Computed values

With DFT-HSE06, we obtain for a defect pair of Ba on the Hf site and Ba on the Hf site in monoclinic HfO2 (remark: a lower state of Ba_Hf–Ba_Hf(+1) may be missing) a (+/0) charge transition level above the VBM of 0.68 eV and a (+/0) charge transition level below the CBM of 5.00 eV.